Fe2CoNi (P4/mmm) by DFT (PBE) -> unit cell volume (8 atoms) 92.03 Å³
Y2Ni2Ga (Immm) by optB86b-vdW -> unit cell volume 181.8 Å³, number of formula units Z 2
trigonal arsenic triiodide (P-31m, No. 162) by PET-OMAD-S+D3(BJ) (machine-learned potential) -> unit cell volume (Z = 2) 263.6 Å³
tetragonal Zr2Ta2Rh (I4/mmm, No. 139) by DFT (PBEsol) -> unit cell volume 182.0 Å³, number of formula units Z 2
trigonal NaCoAlF6 (P321, No. 150) by PBE+U -> unit cell volume (Z = 3) 319.4 Å³, volume per atom 11.83 Å³
rhombohedral Zn3Mg2STe4 (R3m, No. 160) by r2SCAN meta-GGA -> unit cell volume (hexagonal axes) 857.3 Å³, number of formula units Z 3
rhombohedral Ta2VB6 (R-3m, No. 166) by PET-MAD-S 1.6 (machine-learned potential) -> unit cell volume (hexagonal axes, 27 atoms) 234.9 Å³, volume per atom 8.700 Å³
orthorhombic NaBaFe4As4 (Cmmm, No. 65) by r2SCAN meta-GGA -> unit cell volume (Z = 2) 412.4 Å³
monoclinic Ti2WSi2Ge4 (C2, No. 5) by DFT (PBEsol) -> unit cell volume 263.9 Å³, number of atoms in the cell 18
TaSb2 (I4/mcm) by r2SCAN meta-GGA -> unit cell volume (12 atoms) 264.8 Å³, volume per atom 22.07 Å³
trigonal Sm2TiN3 (P-3m1, No. 164) by DFT (PBE) -> unit cell volume (Z = 1) 82.20 Å³, volume per atom 13.70 Å³
Ba4TbSbO8 (Cmmm) by r2SCAN meta-GGA -> unit cell volume 480.8 Å³, number of formula units Z 2
orthorhombic SrLaIr (Cmcm, No. 63) by DFT-LDA -> unit cell volume 368.4 Å³, number of atoms in the cell 12, volume per atom 30.70 Å³
rhombohedral Fe2Pt2SnSb (R3m, No. 160) by PET-OMat-S (machine-learned potential) -> unit cell volume (hexagonal axes, Z = 3) 352.4 Å³
AuZrPO5 (C2/c) by DFT (PBEsol) -> unit cell volume (Z = 4) 444.0 Å³, volume per atom 13.88 Å³
trigonal YGeTaO6 (P-31m, No. 162) by DFT (PBEsol) -> unit cell volume (Z = 2) 219.0 Å³
trigonal InGaO (P3m1, No. 156) by r2SCAN meta-GGA -> unit cell volume 55.56 Å³, number of formula units Z 1
tetragonal Cs10Te4S (I4/m, No. 87) by r²SCAN+rVV10 -> unit cell volume 1645 Å³, number of formula units Z 2, volume per atom 54.82 Å³
tetragonal LaPd4Sn2 (I4/mcm, No. 140) by r²SCAN+D3(BJ)-ATM -> unit cell volume (Z = 4) 554.3 Å³
GeTe (R-3m) by DFT-LDA -> unit cell volume (hexagonal axes) 321.3 Å³, number of formula units Z 6
IrPTe (Pca21) by HSE06 hybrid DFT -> unit cell volume 220.0 Å³, number of formula units Z 4
AlN (F-43m) by r2SCAN meta-GGA -> unit cell volume 83.44 Å³, number of formula units Z 4
KHg2-type SrAl2 by r2SCAN meta-GGA -> unit cell volume (12 atoms) 301.2 Å³
hexagonal tantalum diboride by r2SCAN meta-GGA -> unit cell volume 27.34 Å³, number of atoms in the cell 3